Q: What does r²SCAN+rVV10 give for Rb3Ba2NpSe6 (space group C2/m)?
A: The magnetic moment is 0.00 μB per formula unit.

Q: What does DFT-r2SCAN give for LiBa2Mn3O6 (space group Fmmm) (remark: another spin order may be lower)?
A: The magnetic moment is 10.00 μB per formula unit.